DFT results

Compound	Symmetry	Case	Theory	Result
La5RuSi2	Pbam	-	r²SCAN	computed VBM–CBM gap 0.0 eV
tetragonal intermetallic Hf₅Mn₄Rh	P4/mmm, No. 123	-	r²SCAN	average QTAIM charge of Hf 1.14 e; average QTAIM charge of Mn -1.04 e; average QTAIM charge of Rh -1.57 e
C20H14S2	P21/c	-	r²SCAN+rVV10	E_hull 134 meV atom⁻¹; cohesive energy of the solid 5.35 eV atom⁻¹; volumetric mass density 1.51 g cm⁻³
rhombohedral Ti₃Y₄GeO₁₄	R-3m, No. 166	-	r²SCAN	B/G 1.81; longitudinal wave velocity 8.32 km s⁻¹; transverse sound velocity 4.69 km s⁻¹; average sound speed v_avg 5.22 km s⁻¹; Debye temperature (ΘD) 687 K; κ_min 1.9 W/mK
C10H8N2O8Se2V2	P-1	-	HSE06	computed VBM–CBM gap 3.1 eV
NbMoGaC	P63mc	-	r²SCAN	wavelength at the reflectance minimum 570 nm; reflectance at the dip 44 %
ZrNbO4	I41md	(110) surface, 9.6 Å film	PBEsol	computed VBM–CBM gap 0.2 eV
SrZnPF	P4/nmm	(101) surface, ending in P over ZnF, from the bulk band edges	HSE06	VBM depth below vacuum 4.8 eV
orthorhombic LiVMo₂N₄ (lithium vanadium molybdenum nitride)	Pnnm, No. 58	-	r²SCAN	E_form -0.9 eV atom⁻¹
orthorhombic intermetallic LaSn₅	Immm, No. 71	-	r²SCAN	DOS at EF 0.49 per eV per atom
tetragonal Cr₂AsO₆	P4₂/mnm, No. 136	-	r²SCAN+U	volume 9 A^3/atom
cubic CrFe₆Ge (chromium iron germanide)	Pm-3, No. 200	-	r²SCAN	EFG Vzz (Cr) 0.00 ×10²¹ V/m²; EFG Vzz (Fe) -7.00 ×10²¹ V/m²; asymmetry parameter η of the Fe EFG tensor 0.25; EFG Vzz (Ge) 0.00 ×10²¹ V/m²
triclinic intermetallic VMoNi₁₀	P-1, No. 2	-	HISS	volume 11 A^3/atom
tetragonal Bi₂Te (bismuth telluride)	I4₁/amd, No. 141	-	r²SCAN+rVV10	average QTAIM charge of Bi 0.28 e; average QTAIM charge of Te -0.56 e
hexagonal Ti₄InC₃ (titanium indium carbide)	P6₃/mmc, No. 194	-	r²SCAN	DOS at EF 0.26 per eV per atom
Sc4Ru2PtSn	R-3m	-	r²SCAN	shortest Sc–Pt bond length 2.74 Å; shortest Sc–Ru bond length 2.79 Å; shortest Sc–Sn bond length 2.90 Å